DFT results

In3GaP4 (P-43m), P on Ga's site / r²SCAN with HSE06 band edges / transition level above valence band (+2/+1) 0.92 eV / transition level below conduction band (+2/+1) 0.65 eV / transition level above valence band (+1/0) 1.09 eV / transition level below conduction band (+1/0) 0.48 eV
triclinic magnesium pyroborate, T/K = 600 / r²SCAN / cubic forces at classical thermal displacements percent of harmonic 19 / four phonon percent of heat carrying phonons scattering 15 / tunnelling percent of conductivity 16
Hf₃MoZn₂ (P3̄m1, no. 164) / r²SCAN / resistivity at 300 K of a square wire 8 nm wide in r2SCAN 67.9 μΩ cm
HgCdTe₂(100) surface (Pbam, no. 55) / r²SCAN+rVV10 / surface ionization energy 5.38 eV